Calculated properties

monoclinic CsRbTl₂Hg₂S₄ (space group P2, monoclinic) by r2SCAN+D4 -> unit cell volume 339.3 Å³, number of formula units Z 1, volume per atom 33.93 Å³
karrooite (magnesium dititanate) by CHGNet 0.3.0 (machine-learned potential) -> unit cell volume 374.0 Å³, number of formula units Z 4
monoclinic hafnium titanium oxide HfTi₂O₆ (space group C2/m, monoclinic) by SevenNet-l3i5 (machine-learned potential) -> unit cell volume 209.6 Å³, number of formula units Z 2
Ni3SeS (space group R3) by GGA-PBEsol -> unit cell volume (hexagonal axes) 204.1 Å³, number of atoms in the cell 15
CoCl2 (space group P-3m1) by r2SCAN+rVV10 -> unit cell volume (Z = 1) 61.17 Å³, volume per atom 20.39 Å³
trigonal strontium lanthanum iron oxide Sr₂LaFe₃O₉ (space group P-3c1, trigonal) by r2SCAN+U -> unit cell volume 349.5 Å³, number of formula units Z 2, volume per atom 11.65 Å³
tetragonal lithium silver chromium oxide LiAgCrO₄ (space group I-4, tetragonal) by DFT-LDA -> unit cell volume 190.6 Å³, number of atoms in the cell 14, volume per atom 13.62 Å³
cubic magnesium hexafluorotitanate (space group Fm-3m, cubic) by PBEsol+U -> unit cell volume (32 atoms) 461.9 Å³, volume per atom 14.43 Å³
Sc3Ru2Rh (space group P-3m1) by DFT-LDA -> unit cell volume (6 atoms) 92.72 Å³, volume per atom 15.45 Å³
tetragonal scandium bismuth sulfide ScBiS (space group P4/nmm, tetragonal) by GGA-PBEsol -> unit cell volume (Z = 2) 137.5 Å³
orthorhombic thallium gallium aluminum arsenide TlGaAl₃As₅ (space group Imm2, orthorhombic) by SevenNet-0 (machine-learned potential) -> unit cell volume (Z = 2) 509.1 Å³
triclinic lithium calcium mercury fluoride LiCa₂HgF₈ (space group P-1, triclinic) by r2SCAN meta-GGA -> unit cell volume 159.6 Å³, number of formula units Z 1
monoclinic strontium magnesium oxide SrMgO₄ (space group C2, monoclinic) by WC -> unit cell volume 147.2 Å³, number of formula units Z 2
orthorhombic Ra₃PtSn intermetallic (space group Pnma, orthorhombic) by r2SCAN meta-GGA -> unit cell volume (20 atoms) 909.6 Å³
Au6Pd (space group P4/mmm) by HSE06 hybrid DFT -> unit cell volume 130.0 Å³, number of atoms in the cell 7
orthorhombic ZnSnPAs (space group I2₁2₁2₁, orthorhombic) by GGA-PBEsol -> unit cell volume 377.5 Å³, number of atoms in the cell 16